Compound, Space group, Method, Remark, Result
LiPrSb, "Pnma, no. 62", DFT (r2SCAN), 4f moments left out, net magnetic moment 0.00 μB per formula unit
Ca6InAsO2, "Fm-3m, no. 225", DFT (r2SCAN), -, total spin moment per formula unit 0.00 μB
SiI2F2, "Fmm2, no. 42", SCAN, -, total magnetic moment 0.00 μB per formula unit
Li11Sr2N5, "Cmmm, no. 65", DFT (r2SCAN), -, total spin moment 0.00 μB/formula unit
LuAl3O6, "P4_2/nmc, no. 137", DFT (r2SCAN), -, total spin moment 0.00 μB per formula unit
TaMnCo2Sb2, "I-42d, no. 122", DFT-PBE, -, total magnetization 4.00 μB per formula unit
Hf2BN, "R3m, no. 160", DFT (r2SCAN), -, net magnetic moment 0.00 μB/formula unit
Cs2LiLuBr6, "Fm-3m, no. 225", r2SCAN+rVV10, -, total spin moment 0.00 μB/formula unit
TaPb, "P4/mmm, no. 123", r2SCAN+rVV10, -, total magnetic moment per formula unit 0.00 μB
Tl2SrSnTe4, "I-42m, no. 121", hybrid DFT (HSE06), -, total magnetic moment 0.00 μB per formula unit
V6Rh27Cd17Zn12Ge, "Fmm2, no. 42", DFT (r2SCAN), -, total magnetic moment per formula unit 0.00 μB
Ag2NiPtO4, "Pc, no. 7", DFT (r2SCAN), -, magnetic moment per formula unit 0.00 μB
bismuth silicon oxide (Bi12SiO20), "I-4, no. 82", hybrid DFT (HSE06), -, magnetic moment per formula unit 0.00 μB
scandium tellurate (Sc2TeO6), "P321, no. 150", r2SCAN+rVV10, -, total magnetic moment per formula unit 0.00 μB
Co9Al2Ge, "P-3m1, no. 164", DFT-PBE, another spin order may be lower, total magnetization 10.71 μB per formula unit
BaMo2O4, I41/amd, DFT-PBEsol, -, magnetic moment 0.00 μB per formula unit
hexagonal iron monogermanide, "P6/mmm, no. 191", DFT (LDA), other calculations of this phase find no net moment, total magnetic moment 1.26 μB per formula unit
WMoO6, "Pnma, no. 62", r2SCAN+U, -, total magnetic moment 0.00 μB/formula unit
Nb3Mo2CrC5N, "Cm, no. 8", DFT-PBEsol, not the ground state, magnetic moment 1.10 μB per formula unit
AgTa3O8, "P2_1/c, no. 14", DFT (r2SCAN), -, magnetic moment 0.00 μB/formula unit
zinc diarsenide (ZnAs2), "I4_1/amd, no. 141", r2SCAN+rVV10, -, total spin moment per formula unit 0.00 μB
SrSc2IrO6, Pc, DFT (r2SCAN), the magnetic order is undecided, magnetic moment per formula unit 1.0 μB
K2CeHfS4, "P2/m, no. 10", r2SCAN+rVV10, -, total magnetic moment per formula unit 0.00 μB
Rh3Si, P4/mmm, DFT (LDA), -, total spin moment 0.00 μB/formula unit
TaTeS, "P2/m, no. 10", vdW-DF3-opt2, -, net magnetic moment per f.u. 0.00 μB
K2Ba2Te3, R-3m, r2SCAN+rVV10, -, magnetic moment per formula unit 0.00 μB
LaAgZnAs2, P21/m, DFT (r2SCAN), -, magnetic moment 0.00 μB per formula unit
Ba2Cr3NiAs4, "P-1, no. 2", DFT (r2SCAN), -, magnetic moment 10.0 μB per formula unit
Fr2CuCl5, "P4/mmm, no. 123", hybrid DFT (HSE06), another spin order may be lower, total magnetization 1.14 μB per formula unit
Mn6Zn2CN, "P4/mmm, no. 123", DFT (r2SCAN), the magnetic order is undecided, magnetic moment per formula unit 5.85 μB
LaCoNiP2, "I-4m2, no. 119", PBEsol+SOC, -, total spin moment 1.06 μB per formula unit
cerium(III) vanadium(III) oxide (CeVO3), "Pm-3m, no. 221", TPSS, doubtful; another spin order may be lower, total magnetic moment per formula unit 2.96 μB